formula, symmetry, method, energy of mixing from Y3Sc3RhSi2 and Y3Sc3RhPb2 in the P-62m structure [meV/atom]
Y3Sc3RhPbSi, "P-6, no. 174", DFT (r2SCAN), 5.662